{"compound": "CuAgCdSnSSe3", "space_group": "P1", "method": "r2SCAN meta-GGA", "volume of the unit cell (Z = 1) [Å³]": 202.3, "volume per atom [Å³]": 25.29}
{"compound": "cadmium metagermanate", "space_group": "P21/c", "method": "r2SCAN meta-GGA", "conventional cell volume [Å³]": 295.6, "number of atoms in the cell": 20, "volume per atom [Å³]": 14.78}
{"compound": "FeNi5Te6", "space_group": "R-3", "method": "r2SCAN meta-GGA", "remark": "doubtful", "unit cell volume (hexagonal axes, 36 atoms) [Å³]": 687.2}
{"compound": "InGaSb2", "space_group": "P3m1", "method": "PET-MAD-S 1.6 (machine-learned potential)", "cell volume V [Å³]": 128.0, "number of formula units Z": 1}